Task: estimate the r²SCAN+rVV10 result for Sr2Ca3As4 (P21/c).
Answer: single-axis rms displacement u_rms (Sr, 298 K) 0.104 Å, single-axis rms displacement u_rms (Ca, 298 K) 0.102 Å and single-axis rms displacement u_rms (As, 298 K) 0.097 Å

Q: What does r2SCAN meta-GGA give for Mg2SnSiN4 (I-42m)?
A: The single-axis rms displacement u_rms (Mg, 298 K) is 0.068 Å, the single-axis rms displacement u_rms (Sn, 298 K) is 0.060 Å, the single-axis rms displacement u_rms (Si, 298 K) is 0.057 Å and the single-axis rms displacement u_rms (N, 298 K) is 0.066 Å.

Task: estimate the r²SCAN+U result for Rb2MnO4 (Pnma).
Answer: single-axis rms displacement u_rms (Rb, 298 K) 0.140 Å, single-axis rms displacement u_rms (Mn, 298 K) 0.112 Å and single-axis rms displacement u_rms (O, 298 K) 0.160 Å

Q: What does r2SCAN meta-GGA give for In2HfO5 (Pnma)?
A: The single-axis rms displacement u_rms (In, 298 K) is 0.076 Å, the single-axis rms displacement u_rms (Hf, 298 K) is 0.062 Å and the single-axis rms displacement u_rms (O, 298 K) is 0.089 Å.

Task: estimate the r²SCAN+rVV10 result for Tl2O (R-3m).
Answer: single-axis rms displacement u_rms (Tl, 298 K) 0.129 Å and single-axis rms displacement u_rms (O, 298 K) 0.147 Å

Task: estimate the r2SCAN meta-GGA result for MgInF5 (C2/c).
Answer: single-axis rms displacement u_rms (Mg, 298 K) 0.079 Å, single-axis rms displacement u_rms (In, 298 K) 0.075 Å and single-axis rms displacement u_rms (F, 298 K) 0.121 Å

Q: What does r²SCAN+rVV10 give for vacancy-ordered double perovskite Rb2PdCl6?
A: The single-axis rms displacement u_rms (Rb, 298 K) is 0.153 Å, the single-axis rms displacement u_rms (Pd, 298 K) is 0.111 Å and the single-axis rms displacement u_rms (Cl, 298 K) is 0.148 Å.

Task: estimate the r²SCAN+rVV10 result for Ba2Ge2Se5 (Pnma).
Answer: single-axis rms displacement u_rms (Ba, 298 K) 0.117 Å, single-axis rms displacement u_rms (Ge, 298 K) 0.121 Å and single-axis rms displacement u_rms (Se, 298 K) 0.120 Å